First-principles data

Crystal & Symmetry & System & Functional & Remark & Result \\
\hline
GaAs$_{1-x}$P$_x$ (x = 0.875)–GaP heterointerface, strained to GaP (001) & - & - & HSE06 with spin–orbit coupling & - & electron barrier from the first layer into the second 0.00760 eV; hole barrier from the first layer into the second 0.116 eV; theoretical first layer's gap 2.09 eV; theoretical second layer's gap 2.22 eV \\
double perovskite Ca$_3$ReO$_6$ & - & - & PBEsol+U & - & highest polar longitudinal frequency 727 cm-1 \\
Co(VO)$_2$(PO$_4$)$_2$·4H$_2$O & P-1, No. 2 & at T = 300 K & r2SCAN+U & - & cubic forces at classical thermal displacements percent of harmonic 16 \\
Ca2Mn12As7 & P-6 & - & r²SCAN & - & states at the Fermi level 0.42 per eV per atom \\
(110)-oriented CaMn$_7$O$_{12}$ surface & Im-3, No. 204 & - & r²SCAN & - & surface energy 1.19 J/m2 \\
AlMnLa3S7 & P6_3 & 600 K & r²SCAN & - & lattice thermal conductivity (a) 0.93 W/(m K); lattice thermal conductivity (b) 0.93 W/(m K); lattice thermal conductivity (c) 1.2 W/(m K) \\
ZrCuZn & P6$_3$/mmc, No. 194 & - & r²SCAN & - & mean Bader charge (Zr) 1.24 e; mean Bader charge (Cu) -0.75 e; mean Bader charge (Zn) -0.49 e \\
Ir2Cu2Pd & R-3m & - & LDA & - & lowest optical phonon at the zone centre (negative if imaginary) 58.19 cm⁻¹ \\
GeCu3O4 & Pc & on the lattice of SnCu3O4 & GGA-PBEsol & - & mean distance to the nearest neighbour 1.848 Å; mean distance from the Ge site to its 4 nearest neighbours 1.814 Å \\
BaLa5LiMo2O18Tc3 & #1 & - & HSE & - & theoretical least direct gap 1.89 eV; density 6.99 g/cm³; energy above competing phases 49 meV/atom \\
trigonal SiO$_2$(10-10) on top of rhombohedral Al$_2$O$_3$(01-12) & - & - & r2SCAN+rVV10 & - & shortest distance across 1.64 Å \\
LiBe$_2$AlS$_4$ & Pc, No. 7 & - & r²SCAN & - & density 2.23 g/cm³; energy above competing phases 38 meV/atom; cohesive energy 4.38 eV/atom \\
Ti$_2$GeC MAX phase & P6$_3$/mmc, No. 194 & - & r²SCAN & - & volume 13.3 Å³/atom \\
(001)-oriented ZnBeSe$_2$ surface & P-4m2, No. 115 & top layer half a plane of Be, then Se & r²SCAN & - & outer atoms move out from slab middle (Be) -1.11 Å \\
(110)-oriented Er$_2$Ru$_3$Ge$_5$ surface & Ibam, No. 72 & top layer half a plane of Er, then Ge and, on the other side, top layer half a plane of Er, then 2 Ge & r²SCAN & - & mean surface energy 1.66 J/m²; mean tensile surface stress averaged over directions 1.6 N/m \\
NiPt$_3$ & R-3m, No. 166 & - & GGA-PBEsol & doubtful & net moment 0.24 μB/atom \\
ScPdAgGa & F-43m, No. 216 & - & r²SCAN & - & bulk modulus 120 GPa \\
BaMgGa$_3$ & I-4m2, No. 119 & - & r²SCAN & - & volume 23.7 Å³/atom \\
Ni$_4$PtAl$_3$ & P4/mmm, No. 123 & - & MS-B86bl & - & density of states within about 0.2 eV of the Fermi level 0.437 states/eV per atom \\
BiSb$_5$SeTe$_8$ & P1, No. 1 & - & GW (G0W0@r2SCAN) & - & theoretical widest gap near the Fermi level 0.517 eV; theoretical gap between filled and empty levels 0.517 eV \\
YRuCo$_2$Ga$_4$ & R-3m, No. 166 & - & r2SCAN+SOC & - & density of states within about 0.4 eV of the Fermi level 0.541 states/eV per atom \\
β-Ga$_2$O$_3$–β-Al$_x$In$_{1-x}$GaO$_3$ (x = 0.75) heterointerface, strained to β-Al$_{0.75}$Ga$_{1.25}$O$_3$ (001) & - & - & a dielectric-dependent hybrid with spin–orbit coupling & - & electron barrier from the first layer into the second 0.410 eV; theoretical first layer's gap 5.210 eV; theoretical second layer's gap 5.610 eV \\
O3-NaCrO$_2$ & - & - & HSE & - & theoretical least direct gap 4.88 eV \\
TiMn$_2$Se$_6$ & P-3m1, No. 164 & P = 1 GPa & r2SCAN+rVV10 & - & density of states within about 0.2 eV of the Fermi level 0.300 states/eV per atom; spin polarisation near the Fermi level 63.49 %; largest spin moment on one atom 3.369 μB \\